Computed values

crystal; space group; system; theory; remark; result
copper germanium telluride; Imm2; biaxially strained by +2% in the (010) plane, cell otherwise fixed; PET-MAD-S 1.6 (machine-learned potential); without LO-TO splitting; highest zone-center phonon frequency 207 cm-1
S3SbSr; C2/m; -; r2SCAN+rVV10; -; "hole mass (along b) 0.075 m_e; hole mass (at 2° from a) 0.69 m_e; hole mass (at 2° from the normal to the ab plane) 3.1 m_e"